Hf3Ni2Si4 (C2/m) / SevenNet-l3i5 (machine-learned potential) / shear modulus (Hill average) 62.47 GPa / Young's modulus (Hill average) 167.0 GPa / Poisson's ratio (Hill average) 0.337 / longitudinal speed of sound in a polycrystal 5.230 km/s / transverse speed of sound in a polycrystal 2.594 km/s / elastic Debye temperature 349.9 K
hexagonal Ca₃BSbO₃ (P6₃/mmc, hexagonal) / MACE-MPA-0+D3(BJ) (machine-learned potential) / shear modulus (Hill average) 41.48 GPa / Young's modulus (Hill average) 103.3 GPa / elastic constant C11 141.8 GPa / elastic constant C12 44.24 GPa / elastic constant C13 31.12 GPa / elastic constant C33 116.3 GPa
Sc2Ni2Ge (Immm) / PET-OMat-S (machine-learned potential) / shear modulus (Hill average) 41.31 GPa / Young's modulus (Hill average) 110.3 GPa / Poisson's ratio (Hill average) 0.336 / longitudinal speed of sound in a polycrystal 5.344 km/s / transverse speed of sound in a polycrystal 2.659 km/s / elastic Debye temperature 353.2 K
ZrAuAl (F-43m) / HSE06 / shear modulus (Hill average) 62.75 GPa / Young's modulus (Hill average) 161.9 GPa / elastic constant C11 196.6 GPa / elastic constant C12 94.20 GPa / elastic constant C44 71.87 GPa / Poisson's ratio (Hill average) 0.290
orthorhombic AgAl₅Ti₂ (Amm2, orthorhombic) / EAM (force field) / shear modulus (Hill average) 21.68 GPa / Young's modulus (Hill average) 59.44 GPa / highest zone-centre vibration of the computed cell 283.3 cm⁻¹ / energy of mixing from TiAg3 and TiAl3 in the P63/mmc structure -15.57 meV/atom / Poisson's ratio (Hill average) 0.370 / longitudinal speed of sound in a polycrystal 5.109 km/s
MgTiNi4 (F-43m) / MACE-MPA-0 (machine-learned potential) / shear modulus (Hill average) 68.49 GPa / Young's modulus (Hill average) 179.1 GPa / elastic constant C11 224.8 GPa / elastic constant C12 120.2 GPa / elastic constant C44 82.04 GPa / Poisson's ratio (Hill average) 0.307
rhombohedral Hg₇Se₃Te₄ (R3m, rhombohedral) / PET-MAD-S 1.6 (machine-learned potential) / shear modulus (Hill average) 11.48 GPa / Young's modulus (Hill average) 31.50 GPa / elastic constant C11 61.45 GPa / elastic constant C12 32.44 GPa / elastic constant C13 28.54 GPa / elastic constant C33 66.45 GPa
monoclinic Cd₂Zn₂SSe₂Te (Cm, monoclinic) / Stillinger-Weber (force field) / shear modulus (Hill average) 29.50 GPa / Young's modulus (Hill average) 76.71 GPa / highest zone-centre vibration of the computed cell 418.0 cm⁻¹ / energy of mixing from Zn4SSe2Te and Cd4SSe2Te in the Cm structure 20.59 meV/atom / Poisson's ratio (Hill average) 0.300 / longitudinal speed of sound in a polycrystal 4.358 km/s
orthorhombic Ag₂Au₃Ni₃ (Fmm2, orthorhombic) / MACE-MPA-0 (machine-learned potential) / shear modulus (Hill average) 34.85 GPa / Young's modulus (Hill average) 95.77 GPa / highest zone-centre vibration of the computed cell 194.1 cm⁻¹ / energy of mixing from Au3Ag and Ni3Ag in the Pmm2 structure 60.16 meV/atom / Poisson's ratio (Hill average) 0.374 / longitudinal speed of sound in a polycrystal 3.621 km/s
Ta3Pt (Pm-3n) / BEEF-vdW / shear modulus (Hill average) 99.41 GPa / Young's modulus (Hill average) 259.6 GPa / elastic constant C11 434.9 GPa / elastic constant C12 116.1 GPa / elastic constant C44 71.77 GPa / Poisson's ratio (Hill average) 0.305
tetragonal Ti₃TaP₂ (I4mm, tetragonal) / PBEsol / shear modulus (Hill average) 96.31 GPa / Young's modulus (Hill average) 246.5 GPa / elastic constant C11 258.7 GPa / elastic constant C12 157.5 GPa / elastic constant C13 117.8 GPa / elastic constant C33 383.9 GPa
hexagonal Ti₄GeC₂P (P6̄m2, hexagonal) / PET-OMAD-S (machine-learned potential) / shear modulus (Hill average) 109.2 GPa / Young's modulus (Hill average) 268.9 GPa / elastic constant C11 271.7 GPa / elastic constant C12 96.59 GPa / elastic constant C13 113.9 GPa / elastic constant C33 313.1 GPa
tetragonal ZnLu₂La (P4mm, tetragonal) / PET-OMat-S (machine-learned potential) / shear modulus (Hill average) 22.93 GPa / Young's modulus (Hill average) 58.57 GPa / elastic constant C11 69.35 GPa / elastic constant C12 27.59 GPa / elastic constant C13 35.32 GPa / elastic constant C33 58.61 GPa
tetragonal PbCuAu₂Se₄ (I4̄2m, tetragonal) / PET-OMat-S (machine-learned potential) / shear modulus (Hill average) 8.52 GPa / Young's modulus (Hill average) 24.32 GPa / elastic constant C11 59.94 GPa / elastic constant C12 51.93 GPa / elastic constant C13 52.76 GPa / elastic constant C33 61.53 GPa
orthorhombic CrCu₂SiSe₄ (Pmn2₁, orthorhombic) / MACE-MPA-0 (machine-learned potential) / shear modulus (Hill average) 13.30 GPa / Young's modulus (Hill average) 37.15 GPa / Poisson's ratio (Hill average) 0.396 / longitudinal speed of sound in a polycrystal 3.978 km/s / transverse speed of sound in a polycrystal 1.650 km/s / elastic Debye temperature 197.7 K
hexagonal PtHfGe (P6̄2m, hexagonal) / PET-OMat-S (machine-learned potential) (remark: doubtful: the cell is unstable against strain in DFT) / shear modulus (Hill average) 35.37 GPa / Young's modulus (Hill average) 99.03 GPa / elastic constant C11 190.0 GPa / elastic constant C12 157.1 GPa / elastic constant C13 144.7 GPa / elastic constant C33 209.6 GPa
trigonal Al₆Se₅S (P3m1, trigonal) / PET-OMAD-S+D3(BJ) (machine-learned potential) / shear modulus (Hill average) 21.12 GPa / Young's modulus (Hill average) 53.65 GPa / elastic constant C11 93.78 GPa / elastic constant C12 30.69 GPa / elastic constant C13 15.38 GPa / elastic constant C33 55.69 GPa
tetragonal AgK₂OBr (P4/mmm, tetragonal) / r²SCAN / shear modulus (Hill average) 18.52 GPa / Young's modulus (Hill average) 46.85 GPa / elastic constant C11 51.45 GPa / elastic constant C12 11.12 GPa / elastic constant C13 17.22 GPa
cubic HfBi₁₂O₂₀ (I23, cubic) / MACE-MPA-0 (machine-learned potential) / shear modulus (Hill average) 25.71 GPa / Young's modulus (Hill average) 64.69 GPa / elastic constant C11 95.56 GPa / elastic constant C12 19.13 GPa / elastic constant C44 19.62 GPa / Poisson's ratio (Hill average) 0.258
monoclinic Ba₂CN₂Cl₂ (C2/m, monoclinic) / PBEsol / shear modulus (Hill average) 12.60 GPa / Young's modulus (Hill average) 34.23 GPa / Poisson's ratio (Hill average) 0.358 / longitudinal speed of sound in a polycrystal 3.866 km/s / transverse speed of sound in a polycrystal 1.817 km/s
orthorhombic ZnCo₂Y (Pmma, orthorhombic) / SevenNet-0 (machine-learned potential) / shear modulus (Hill average) 26.59 GPa / Young's modulus (Hill average) 71.55 GPa / Poisson's ratio (Hill average) 0.345 / longitudinal speed of sound in a polycrystal 3.995 km/s / transverse speed of sound in a polycrystal 1.941 km/s / elastic Debye temperature 257.6 K
orthorhombic Na₃AsS₄ (Pmn2₁, orthorhombic) / PBEsol / shear modulus (Hill average) 5.03 GPa / Young's modulus (Hill average) 14.06 GPa / Poisson's ratio (Hill average) 0.398 / longitudinal speed of sound in a polycrystal 3.755 km/s / transverse speed of sound in a polycrystal 1.548 km/s
tetragonal Zr₂N₂O (I4/mmm, tetragonal) / r²SCAN / shear modulus (Hill average) 40.41 GPa / Young's modulus (Hill average) 111.7 GPa / elastic constant C11 192.1 GPa / elastic constant C12 133.1 GPa / elastic constant C13 126.7 GPa
Zr2MnZn3 (R-3m) / MACE-MPA-0 (machine-learned potential) / shear modulus (Hill average) 46.19 GPa / Young's modulus (Hill average) 118.8 GPa / elastic constant C11 142.8 GPa / elastic constant C12 63.62 GPa / elastic constant C13 63.38 GPa / elastic constant C33 169.4 GPa
W2Mo2GeSi7 (P4mm) / MACE-MPA-0 (machine-learned potential) / shear modulus (Hill average) 180.4 GPa / Young's modulus (Hill average) 439.3 GPa / elastic constant C11 490.9 GPa / elastic constant C12 179.2 GPa / elastic constant C13 119.4 GPa / elastic constant C33 516.4 GPa
monoclinic GaAlIn₂SbAs₃ (Cm, monoclinic) / LDA / shear modulus (Hill average) 32.29 GPa / Young's modulus (Hill average) 82.44 GPa / Poisson's ratio (Hill average) 0.276 / Vickers hardness (empirical estimate) 4.876 GPa / longitudinal speed of sound in a polycrystal 4.429 km/s / transverse speed of sound in a polycrystal 2.462 km/s
rhombohedral SnRh₅ (R32, rhombohedral) / MACE-MPA-0 (machine-learned potential) / shear modulus (Hill average) 76.51 GPa / Young's modulus (Hill average) 206.4 GPa / elastic constant C11 365.0 GPa / elastic constant C12 187.7 GPa / elastic constant C13 154.0 GPa / elastic constant C33 335.9 GPa
tetragonal PtIrScMg (P4mm, tetragonal) / PET-MAD-S 1.6 (machine-learned potential) / shear modulus (Hill average) 63.84 GPa / Young's modulus (Hill average) 167.1 GPa / elastic constant C11 196.8 GPa / elastic constant C12 141.5 GPa / elastic constant C13 99.01 GPa / elastic constant C33 238.5 GPa
Hg5S3Se2 (R3m) / Stillinger-Weber (force field) / shear modulus (Hill average) 21.81 GPa / Young's modulus (Hill average) 58.49 GPa / elastic constant C11 92.25 GPa / elastic constant C12 48.23 GPa / elastic constant C13 43.41 GPa / elastic constant C33 96.11 GPa
CaNiSi2 (Cmmm) / PET-OMat-S (machine-learned potential) / shear modulus (Hill average) 59.02 GPa / Young's modulus (Hill average) 145.8 GPa / energy relative to the Cmcm structure 41.33 meV/atom / Poisson's ratio (Hill average) 0.235 / longitudinal speed of sound in a polycrystal 6.696 km/s / transverse speed of sound in a polycrystal 3.939 km/s
Y2Hf2Ir3 (R-3m) / MACE-MPA-0 (machine-learned potential) / shear modulus (Hill average) 43.23 GPa / Young's modulus (Hill average) 112.2 GPa / elastic constant C11 197.1 GPa / elastic constant C12 85.85 GPa / elastic constant C13 75.12 GPa / elastic constant C33 80.15 GPa
triclinic C₁₂H₈N₂S₄ (P1̄, triclinic) / rVV10 / shear modulus (Hill average) 8.50 GPa / Young's modulus (Hill average) 22.24 GPa / Poisson's ratio (Hill average) 0.309